Simulation summary

We ran r²SCAN on BaAu4Si (Cmcm) and found that its reflectance (450 nm) is 54 %, its reflectance (550 nm) is 59 %, its reflectance (633 nm) is 63 % and its reflectance (650 nm) is 64 %.
We ran r²SCAN on Ca$_5$Mg$_3$ (P4/mmm) and found that its reflectance (450 nm) is 52 %, its reflectance (550 nm) is 59 %, its reflectance (633 nm) is 74 % and its reflectance (650 nm) is 77 %.
When NiPtCuAl (F$\bar{4}$3m) is calculated with r²SCAN, the reflectance (450 nm) is 52 %, the reflectance (550 nm) is 55 %, the reflectance (633 nm) is 53 % and the reflectance (650 nm) is 55 %.
When VFe$_3$Ni$_4$ (I4/mmm) is calculated with r²SCAN, the reflectance (450 nm) is 62 %, the reflectance (550 nm) is 66 %, the reflectance (633 nm) is 69 % and the reflectance (650 nm) is 68 %.
We ran r²SCAN on Ba$_2$Au$_6$SnSb (C2/m) and found that its reflectance (450 nm) is 54 %, its reflectance (550 nm) is 57 %, its reflectance (633 nm) is 61 % and its reflectance (650 nm) is 62 %.
We ran r²SCAN on Au$_4$Ga$_2$Sn$_5$ (C2/m) and found that its reflectance (450 nm) is 78 %, its reflectance (550 nm) is 80 %, its reflectance (633 nm) is 81 % and its reflectance (650 nm) is 82 %.
We ran r²SCAN on Ba$_2$SrCaAu (P4/mmm) and found that its reflectance (450 nm) is 51 %, its reflectance (550 nm) is 65 %, its reflectance (633 nm) is 75 % and its reflectance (650 nm) is 76 %.
When MgSi (Cmcm) is calculated with r²SCAN, the reflectance (450 nm) is 52 %, the reflectance (550 nm) is 39 %, the reflectance (633 nm) is 36 % and the reflectance (650 nm) is 35 %.
When Hf$_5$PdSn$_3$ (P6$_3$/mcm) is calculated with r²SCAN, the reflectance (450 nm) is 47 %, the reflectance (550 nm) is 48 %, the reflectance (633 nm) is 50 % and the reflectance (650 nm) is 50 %.
We ran r²SCAN on Pd2CuGa (Fm-3m) and found that its reflectance (450 nm) is 44 %, its reflectance (550 nm) is 55 %, its reflectance (633 nm) is 60 % and its reflectance (650 nm) is 61 %.
We ran r²SCAN on NiCu$_5$Zn$_2$ (P4/mmm) and found that its reflectance (450 nm) is 60 %, its reflectance (550 nm) is 69 %, its reflectance (633 nm) is 75 % and its reflectance (650 nm) is 76 %.
We ran r²SCAN on γ′-TiCo$_3$ and found that its reflectance (450 nm) is 61 %, its reflectance (550 nm) is 66 %, its reflectance (633 nm) is 62 % and its reflectance (650 nm) is 62 %.
When Ca$_2$Pd$_3$PtAs$_4$ (P$\bar{4}$m2) is calculated with r²SCAN, the reflectance (450 nm) is 31 %, the reflectance (550 nm) is 53 %, the reflectance (633 nm) is 64 % and the reflectance (650 nm) is 65 %.
When Ca$_3$MgSn$_{12}$ (P4/mmm) is calculated with r²SCAN, the reflectance (450 nm) is 80 %, the reflectance (550 nm) is 85 %, the reflectance (633 nm) is 85 % and the reflectance (650 nm) is 85 %.
When Ta$_3$CAs (Cmcm) is calculated with r²SCAN, the reflectance (450 nm) is 49 %, the reflectance (550 nm) is 48 %, the reflectance (633 nm) is 52 % and the reflectance (650 nm) is 54 %.
We ran r²SCAN on La$_2$ScPd$_3$Ge$_4$ (P$\bar{4}$m2) and found that its reflectance (450 nm) is 47 %, its reflectance (550 nm) is 46 %, its reflectance (633 nm) is 48 % and its reflectance (650 nm) is 49 %.